{"formula": "Al in place of Si at the interface of β-Si3N4 on Si(111)", "case": "0.49×10¹⁴ per cm²", "xc": "r²SCAN", "remark": "an idealized interface; this method failed its lab check", "segregation energy from bulk Si [eV]": -1.00}
{"formula": "Al-for-Ge/Si substitution at the C49-phase TiSi2(010)/Si0.5Ge0.5(001) interface", "case": "0.81×10¹⁴ per cm²", "xc": "r²SCAN", "remark": "a nearly equal site gives another shift; an idealized interface; this method failed its lab check", "energy to transfer the dopant from the Si0.5Ge0.5 interior to the interface [eV]": -0.82, "E_interface − E_bulk(C49-TiSi2) of the dopant [eV]": -0.26}
{"formula": "Ga_Si substitutional impurity at the Y3Si5(0001)∥Si(111) interface", "case": "0.65×10¹⁴ per cm²", "xc": "r²SCAN", "remark": "a nearly equal site gives another shift; the reference site may not be converged; an idealized interface; this method failed its lab check", "segregation energy from bulk Si [eV]": -0.72, "energy to transfer the dopant from the Y3Si5 interior to the interface [eV]": 0.03}
{"formula": "Co in place of Ni at the interface of NiSi2(001) on Si(001)", "case": "1.69×10¹⁴ per cm²", "xc": "HSE06", "remark": "an idealized interface; the same calculation in r2SCAN failed its lab check", "energy to transfer the dopant from the NiSi2 interior to the interface [eV]": 0.17, "n-type SBH modulation by the interfacial dopant, relative to the undoped contact [eV]": 0.00}